First-principles data

Crystal, Space group, Method, Magnetic moment per atom [μB/atom]
CrLi2S6Zr2, C2/m, r²SCAN, 0.0
Cr7FeO48Sb8Sr16, I4/m, r2SCAN+U, 0.1
AcBeN3U, P2_1/m, r²SCAN, 0.0
Ga2P4SnZn, Pmn2_1, r²SCAN, 0.0